Simulation summary

rhombohedral intermetallic Pd3Cu2 in R-3m
functional: r²SCAN+SOC
cell volume (hexagonal axes, Z = 3): 205.3 Å³

rhombohedral strontium scandium arsenide SrSc3As3 in R-3c
functional: r²SCAN
cell volume (hexagonal axes): 959.3 Å³
number of atoms in the cell: 42
volume per atom: 22.84 Å³

tetragonal rhodium copper zinc antimonide RhCuZn2Sb2 in I-42d
functional: r²SCAN+rVV10
cell volume: 439.7 Å³
number of atoms in the cell: 24

monoclinic Sn2Ge2SeSTe2 in Pm
functional: r²SCAN+rVV10
cell volume (8 atoms): 217.2 Å³

tetragonal chromium niobium oxide CrNbO4 in I41md
functional: r²SCAN
cell volume (Z = 4): 260.6 Å³

tetragonal lithium bismuth niobium selenide Li2BiNbSe6 in P4/m
functional: CHGNet 0.3.0 (machine-learned potential)
cell volume: 271.4 Å³
number of formula units Z: 1
volume per atom: 27.14 Å³

Rb2KFe2O4 in Cmcm
functional: PBE+U
cell volume (36 atoms): 710.3 Å³

tetragonal tantalum nitride Ta2N3 in P-4m2
functional: DFT-LDA
cell volume (Z = 1): 49.50 Å³
volume per atom: 9.900 Å³

cubic intermetallic NiW in Pm-3m
functional: r²SCAN
cell volume: 26.46 Å³
number of atoms in the cell: 2
volume per atom: 13.23 Å³

tetragonal intermetallic MgHf2Zr in P4mm
functional: r²SCAN-L
cell volume (4 atoms): 89.59 Å³

trigonal indium gallium phosphide In5GaP6 in P31m
functional: GGA-PBEsol
cell volume: 292.9 Å³
number of atoms in the cell: 12

tetragonal barium ruthenium arsenide BaRuAs in P4/nmm
functional: GGA-PBEsol
cell volume (Z = 2): 165.9 Å³

trigonal Re4SeTe7 in P3m1
functional: DFT-LDA
cell volume: 284.9 Å³
number of formula units Z: 1
volume per atom: 23.74 Å³

ScBeSi in P63/mmc
functional: r²SCAN
cell volume (Z = 2): 90.36 Å³
volume per atom: 15.06 Å³

rhombohedral sodium cadmium fluoride Na6CdF12 in R-3
functional: r²SCAN
cell volume (hexagonal axes): 796.9 Å³
number of atoms in the cell: 57
volume per atom: 13.98 Å³

LiAuF2 in R-3m
functional: HSE
cell volume (hexagonal axes, 12 atoms): 148.3 Å³
volume per atom: 12.36 Å³